Crystal; Symmetry; System; Functional; Surface ionization energy I from DFT-HSE06 [eV]; Surface electron affinity (EA) from the HSE06 hybrid functional [eV]
Al2TeSe; P21/m, monoclinic; (001) face; HSE06, with the vacuum from r2SCAN+rVV10; 5.43; 3.53